Computed values

Within DFT (r2SCAN), MgRhPtAl (F-43m, No. 216) is found to have a volume-normalised absorption cross-section of a small spherical particle in water over 400–700 nm of 21 μm²/μm³ and a volume-normalised absorption cross-section of a small spherical particle in water over 700–1350 nm of 6.7 μm²/μm³.
BaPt3GeP (Cmcm, No. 63) was studied in DFT (r2SCAN), where its volume-normalised absorption cross-section of a small spherical particle in water over 400–700 nm equals 15 μm²/μm³ and its volume-normalised absorption cross-section of a small spherical particle in water over 700–1350 nm equals 5.6 μm²/μm³.
La6AgAl5 (Cmmm) was studied in DFT (r2SCAN), where its volume-normalised absorption cross-section of a small spherical particle in water over 400–700 nm equals 15 μm²/μm³ and its volume-normalised absorption cross-section of a small spherical particle in water over 700–1350 nm equals 3.8 μm²/μm³.
Zr4GaGe (I422, No. 97) was studied in DFT (r2SCAN), where its volume-normalised absorption cross-section of a small spherical particle in water over 400–700 nm equals 15 μm²/μm³ and its volume-normalised absorption cross-section of a small spherical particle in water over 700–1350 nm equals 6.2 μm²/μm³.
Within DFT (r2SCAN), PrRu2B2 (Fddd, No. 70) is found to have a volume-normalised absorption cross-section of a small spherical particle in water over 400–700 nm of 13 μm²/μm³ and a volume-normalised absorption cross-section of a small spherical particle in water over 700–1350 nm of 4.8 μm²/μm³.
Within DFT (r2SCAN), C15 EuPt2 is found to have a volume-normalised absorption cross-section of a small spherical particle in water over 400–700 nm of 16 μm²/μm³ and a volume-normalised absorption cross-section of a small spherical particle in water over 700–1350 nm of 5.4 μm²/μm³.
Within DFT (r2SCAN), MgAu14Ga (P4/mmm, No. 123) is found to have a volume-normalised absorption cross-section of a small spherical particle in water over 400–700 nm of 27 μm²/μm³ and a volume-normalised absorption cross-section of a small spherical particle in water over 700–1350 nm of 1.6 μm²/μm³.
Within DFT (r2SCAN), Ca3Ag4Sn2 (C2/m) is found to have a volume-normalised absorption cross-section of a small spherical particle in water over 400–700 nm of 27 μm²/μm³ and a volume-normalised absorption cross-section of a small spherical particle in water over 700–1350 nm of 6.8 μm²/μm³.
Within DFT (r2SCAN), Zr4Ni7Ge6 (Im-3m, No. 229) is found to have a volume-normalised absorption cross-section of a small spherical particle in water over 400–700 nm of 12 μm²/μm³ and a volume-normalised absorption cross-section of a small spherical particle in water over 700–1350 nm of 4.1 μm²/μm³.
Within DFT (r2SCAN), Ti2ReB2 (P4/mbm, No. 127) is found to have a volume-normalised absorption cross-section of a small spherical particle in water over 400–700 nm of 9.5 μm²/μm³ and a volume-normalised absorption cross-section of a small spherical particle in water over 700–1350 nm of 4.8 μm²/μm³.
Within DFT (r2SCAN), Mo2Al (P-3m1) is found to have a volume-normalised absorption cross-section of a small spherical particle in water over 400–700 nm of 8.2 μm²/μm³ and a volume-normalised absorption cross-section of a small spherical particle in water over 700–1350 nm of 5.7 μm²/μm³.
Within DFT (r2SCAN), Ta5Ga2C3 (R-3m, No. 166) is found to have a volume-normalised absorption cross-section of a small spherical particle in water over 400–700 nm of 11 μm²/μm³ and a volume-normalised absorption cross-section of a small spherical particle in water over 700–1350 nm of 4.0 μm²/μm³.
Y3Ni4In4 (Immm, No. 71) was studied in DFT (r2SCAN), where its volume-normalised absorption cross-section of a small spherical particle in water over 400–700 nm equals 17 μm²/μm³ and its volume-normalised absorption cross-section of a small spherical particle in water over 700–1350 nm equals 6.0 μm²/μm³.
Y10Sn4C3 (I4/mmm) was studied in DFT (r2SCAN), where its volume-normalised absorption cross-section of a small spherical particle in water over 400–700 nm equals 15 μm²/μm³ and its volume-normalised absorption cross-section of a small spherical particle in water over 700–1350 nm equals 4.8 μm²/μm³.
Ti2PbC (P6_3/mmc, No. 194) was studied in DFT (r2SCAN), where its volume-normalised absorption cross-section of a small spherical particle in water over 400–700 nm equals 13 μm²/μm³ and its volume-normalised absorption cross-section of a small spherical particle in water over 700–1350 nm equals 5.6 μm²/μm³.
Within DFT (r2SCAN), Ni2NbAl (Fm-3m, No. 225) is found to have a volume-normalised absorption cross-section of a small spherical particle in water over 400–700 nm of 8.7 μm²/μm³ and a volume-normalised absorption cross-section of a small spherical particle in water over 700–1350 nm of 6.1 μm²/μm³.
Within DFT (r2SCAN), Ba4Bi3O11 (Amm2, No. 38) is found to have a volume-normalised absorption cross-section of a small spherical particle in water over 400–700 nm of 8.9 μm²/μm³ and a volume-normalised absorption cross-section of a small spherical particle in water over 700–1350 nm of 3.8 μm²/μm³.
Within DFT (r2SCAN), Ni6Cu2N (Fm-3m, No. 225) is found to have a volume-normalised absorption cross-section of a small spherical particle in water over 400–700 nm of 17 μm²/μm³ and a volume-normalised absorption cross-section of a small spherical particle in water over 700–1350 nm of 6.0 μm²/μm³.
Within DFT (r2SCAN), Sc11Ir4 (Fm-3m, No. 225) is found to have a volume-normalised absorption cross-section of a small spherical particle in water over 400–700 nm of 12 μm²/μm³ and a volume-normalised absorption cross-section of a small spherical particle in water over 700–1350 nm of 5.9 μm²/μm³.
Within DFT (r2SCAN), CuSnO(AsO4) (C2/c, No. 15) is found to have a volume-normalised absorption cross-section of a small spherical particle in water over 400–700 nm of 5.5 μm²/μm³ and a volume-normalised absorption cross-section of a small spherical particle in water over 700–1350 nm of 4.6 μm²/μm³.
MnNi6As (P4/mmm, No. 123) was studied in DFT (r2SCAN), where its volume-normalised absorption cross-section of a small spherical particle in water over 400–700 nm equals 14 μm²/μm³ and its volume-normalised absorption cross-section of a small spherical particle in water over 700–1350 nm equals 3.6 μm²/μm³.
Within r2SCAN+rVV10, Bi-IV (Cmce) is found to have a volume-normalised absorption cross-section of a small spherical particle in water over 400–700 nm of 8.6 μm²/μm³ and a volume-normalised absorption cross-section of a small spherical particle in water over 700–1350 nm of 2.3 μm²/μm³.
LaPt3B (P4mm, No. 99) was studied in DFT (r2SCAN), where its volume-normalised absorption cross-section of a small spherical particle in water over 400–700 nm equals 12 μm²/μm³ and its volume-normalised absorption cross-section of a small spherical particle in water over 700–1350 nm equals 2.9 μm²/μm³.
Within DFT (r2SCAN), SrAuAl2 (Cmcm, No. 63) is found to have a volume-normalised absorption cross-section of a small spherical particle in water over 400–700 nm of 19 μm²/μm³ and a volume-normalised absorption cross-section of a small spherical particle in water over 700–1350 nm of 7.2 μm²/μm³.